r²SCAN + SOC run on Tl₃ScF₆ [#225], n-type carriers finished: highest power factor over relaxation time (300 K) = 18 ×10¹⁰ W/(m K² s), highest power factor over relaxation time (600 K) = 32 ×10¹⁰ W/(m K² s), highest power factor over relaxation time (900 K) = 36 ×10¹⁰ W/(m K² s)
HSE06 + SOC run on La₆MgSn₂S₁₄ [#143], mobile holes (h⁺) finished: highest power factor over relaxation time (300 K) = 3.9 ×10¹⁰ W/(m K² s), highest power factor over relaxation time (600 K) = 11 ×10¹⁰ W/(m K² s), highest power factor over relaxation time (900 K) = 16 ×10¹⁰ W/(m K² s)
r²SCAN + SOC run on Sr₂Sn(Se₄)(OH)₆·6H₂O [#2], mobile holes (h⁺) (remark: The undoped crystal's own electrons and holes change the coefficient by 10 μV/K or more up to 10¹⁸ per cm³ at 600 K and up to 10¹⁹ at 900 K, and the second set's often at heavier doping and lower temperature too. Those values, of which some even have their sign reversed, hang on the gap, and on giving electrons and holes the same relaxation time. r2SCAN usually makes a gap too narrow. HSE06 gives these bands a gap of 1.45 eV) finished: highest power factor over relaxation time (300 K) = 7.9 ×10¹⁰ W/(m K² s), highest power factor over relaxation time (600 K) = 13 ×10¹⁰ W/(m K² s), highest power factor over relaxation time (900 K) = 14 ×10¹⁰ W/(m K² s)
HSE06 + SOC run on CdGaPS [#160], n-type carriers finished: highest power factor over relaxation time (300 K) = 1.5 ×10¹⁰ W/(m K² s), highest power factor over relaxation time (600 K) = 5.2 ×10¹⁰ W/(m K² s), highest power factor over relaxation time (900 K) = 18 ×10¹⁰ W/(m K² s)
r²SCAN + SOC run on ZrPdSn [F-43m], holes (remark: The undoped crystal's own electrons and holes change the coefficient by 10 μV/K or more up to 10¹⁹ per cm³ at 600 K and up to 10²⁰ at 900 K, and the second set's often at heavier doping and lower temperature too. Those values, of which some even have their sign reversed, hang on the gap, and on giving electrons and holes the same relaxation time. HSE06 gives these bands a gap of 0.63 eV) finished: highest power factor over relaxation time (with a coefficient of at least 100 microvolt per K, 300 K) = 12 ×10¹⁰ W/(m K² s)
HSE06 + SOC run on Na2Se2 [P63/mmc], electrons finished: highest power factor over relaxation time (300 K) = 2.4 ×10¹⁰ W/(m K² s), highest power factor over relaxation time (600 K) = 7.5 ×10¹⁰ W/(m K² s)
HSE06 + SOC run on Sr2HfS4 [Pbam], holes finished: highest power factor over relaxation time (300 K) = 4.3 ×10¹⁰ W/(m K² s), highest power factor over relaxation time (600 K) = 14 ×10¹⁰ W/(m K² s), highest power factor over relaxation time (900 K) = 24 ×10¹⁰ W/(m K² s)
HSE06 + SOC run on La₂Be₂O₅ [#15], mobile holes (h⁺) finished: highest power factor over relaxation time (300 K) = 11 ×10¹⁰ W/(m K² s), highest power factor over relaxation time (600 K) = 26 ×10¹⁰ W/(m K² s), highest power factor over relaxation time (900 K) = 35 ×10¹⁰ W/(m K² s)